[r2SCAN+rVV10] amorphous S44Te35Ge21 (remark: a learned potential made the glass; the alloy has partly unmixed): vibrational contribution to the entropy at 300 K = 4.61 k_B per atom, zero-point energy = 33.3 meV atom⁻¹
[r2SCAN+rVV10] RbTbSe2 (R-3m, #166): phonon entropy at 50 K = 25.6 J/(mol K), phonon entropy at 100 K = 70.4 J/(mol K), phonon entropy at 200 K = 131.6 J/(mol K), phonon entropy at 298 K = 169.6 J/(mol K), phonon entropy at 600 K = 238.4 J/(mol K), phonon entropy at 1000 K = 289.2 J/(mol K)
[r²SCAN] Y2ScN3 (P-3m1): constant-volume heat capacity at 50 K = 12.6 J/(mol K), constant-volume heat capacity at 100 K = 47.4 J/(mol K), constant-volume heat capacity at 200 K = 98.4 J/(mol K), constant-volume heat capacity at 298 K = 121.2 J/(mol K), constant-volume heat capacity at 600 K = 141.6 J/(mol K), constant-volume heat capacity at 1000 K = 146.4 J/(mol K)
[r²SCAN] CsCdAsO4 (P2_1/m, #11): phonon entropy at 50 K = 32.9 J/(mol K), phonon entropy at 100 K = 78.4 J/(mol K), phonon entropy at 200 K = 148.4 J/(mol K), phonon entropy at 298 K = 199.5 J/(mol K), phonon entropy at 600 K = 305.9 J/(mol K), phonon entropy at 1000 K = 391.3 J/(mol K)